Computed values

Compound	Symmetry	Functional	Remark	Result
V3Fe3Sn4	P-1	r²SCAN	-	net magnetic moment 0.00 μB per formula unit
La2FeCoO6	R-3	r2SCAN+rVV10	-	total magnetic moment 5.0 μB/formula unit
ScRh$_3$B$_2$	P6/mmm	r2SCAN+rVV10	the magnetic order is undecided	magnetic moment 0.00 μB/formula unit
spinel HgCr$_2$O$_4$	-	HSE	-	total magnetic moment 6.00 μB per formula unit
PdFe$_3$	Cmmm	PW91	another spin order may be lower	total spin moment per formula unit 8.29 μB
KB2C4	Amm2	r²SCAN	-	magnetic moment 0.00 μB/formula unit
Zr$_2$MnGa$_8$	P4/mmm	r²SCAN	-	total magnetic moment 0.00 μB per formula unit
EuIr4In2Ge4	I-42m	r²SCAN	-	net moment 0.00 μB/formula unit
CoCu$_2$Al$_3$	P3m1	r2SCAN+rVV10	another spin order may be lower	total spin moment 0.93 μB per formula unit
A15 Nb3Pb	Pm-3n	OFR2	-	magnetic moment 0.00 μB per formula unit
MnPd$_3$Cu$_4$	Im$\bar{3}$m	r²SCAN	-	total magnetic moment 4.63 μB/formula unit
MgMnTeSe	Pmm2	HSE	another spin order may be lower	magnetic moment 5.0 μB/formula unit